Simulation summary

With DFT (r2SCAN), we obtain for NiTh3SiO5 (P4/nmm) a net magnetic moment per formula unit of 0.00 μB.
Calculations on NaAgPb5 (P4/mmm) with r2SCAN+rVV10 yield a net magnetic moment per formula unit of 0.00 μB.
With r2SCAN+rVV10, we obtain for scheelite-type NaReO4 a net magnetic moment per formula unit of 0.00 μB.
With r2SCAN+U, we obtain for ZnWO3 (C2/c) a net magnetic moment per formula unit of 0.00 μB.
Calculations on ScZr2Ga2 (P4/mbm) with DFT (r2SCAN) yield a net magnetic moment per formula unit of 1.04 μB.
With HSE06+D3(BJ), we obtain for VW3S7Te (P3m1) (remark: another spin order may be lower) a net magnetic moment per formula unit of 1.00 μB.
Calculations on Ti2VO6 (P21) with r2SCAN+U (remark: the magnetic order is undecided) yield a net magnetic moment per formula unit of 1.00 μB.
Calculations on MnFeSe2 (R3m) with DFT (r2SCAN) yield a net magnetic moment per formula unit of 0.00 μB.
Calculations on WVSi2 (Pmc21) with DFT (PBEsol) (remark: another spin order may be lower) yield a net magnetic moment per formula unit of 0.68 μB.
Calculations on LiHoF4 (P2/m) with r2SCAN+rVV10 (remark: 4f moments left out) yield a net magnetic moment per formula unit of 0.00 μB.
Calculations on K2CdZnF6 (P4/mmm) with DFT (r2SCAN) yield a net magnetic moment per formula unit of 0.00 μB.
Calculations on Mn3Fe2Pd (P3m1) with WC (remark: not the ground state) yield a net magnetic moment per formula unit of 15.97 μB.
With r2SCAN+rVV10, we obtain for Tl2MgNiCl6 (P-3m1) a net magnetic moment per formula unit of 0.00 μB.
Calculations on wurtzite AlAs (P63mc) with r2SCAN+rVV10 yield a net magnetic moment per formula unit of 0.00 μB.
With DFT (r2SCAN), we obtain for V2TeCl2 (P63/mmc) a net magnetic moment per formula unit of 0.00 μB.
With DFT (r2SCAN), we obtain for BaPdCd2 (Cmcm) a net magnetic moment per formula unit of 0.00 μB.
With r2SCAN+rVV10, we obtain for PbTiI6 (P-1) a net magnetic moment per formula unit of 0.00 μB.
Calculations on RhBe3 (P-3m1) with DFT (r2SCAN) yield a net magnetic moment per formula unit of 0.00 μB.
Calculations on Y2Zr6N7 (Fm-3m) with DFT (PBEsol) yield a net magnetic moment per formula unit of 0.00 μB.
With r2SCAN+rVV10, we obtain for anorpiment (As2S3) a net magnetic moment per formula unit of 0.00 μB.
With DFT (r2SCAN), we obtain for SrCo2H7 (Cmmm) a net magnetic moment per formula unit of 0.00 μB.
With PBEsol+SOC, we obtain for NpSi3 (P4/mmm) a net magnetic moment per formula unit of 0.00 μB.
With DFT (r2SCAN), we obtain for TbTiVN4 (Pna21) (remark: 4f moments left out) a net magnetic moment per formula unit of 0.00 μB.
Calculations on Mo9P (I4/mmm) with DFT (PBE) yield a net magnetic moment per formula unit of 0.00 μB.
Calculations on K2Te5 (C2/m) with r2SCAN+rVV10 yield a net magnetic moment per formula unit of 0.00 μB.
Calculations on DyRe4Al8 (I4/mmm) with DFT (r2SCAN) (remark: 4f moments left out) yield a net magnetic moment per formula unit of 0.00 μB.
Calculations on Pb3Sc4O12 (P-1) with DFT (r2SCAN) yield a net magnetic moment per formula unit of 0.00 μB.
With DFT (PBEsol), we obtain for TiCr3CuTe8 (R3m) (remark: another spin order may be lower) a net magnetic moment per formula unit of 7.98 μB.
Calculations on Mn3Pd (Pm-3m) with r2SCAN+rVV10 (remark: not the ground state) yield a net magnetic moment per formula unit of 9.67 μB.
With r2SCAN+rVV10, we obtain for Sc3Si2 (P4/mbm) (remark: the magnetic order is undecided) a net magnetic moment per formula unit of 0.6 μB.
With DFT (r2SCAN), we obtain for Na3Li2CoO4 (Pmn21) a net magnetic moment per formula unit of 0.00 μB.
Calculations on Ca17PbGa18Se18S27 (P3m1) with vdW-DF-cx yield a net magnetic moment per formula unit of 0.00 μB.